Calculated properties

Ta2Hf5 (I4/mmm); PBEsol; unit-cell volume (Z = 2): 286.8 Å³
Ca4PtO6 (R-3c); r2SCAN+rVV10; cell volume (hexagonal axes, Z = 6): 832.9 Å³
Sb3O7 (Imma); r2SCAN; conventional cell volume (40 atoms): 545.2 Å³
GaAlAsSb (P3m1); PBEsol; volume of the unit cell (4 atoms): 103.8 Å³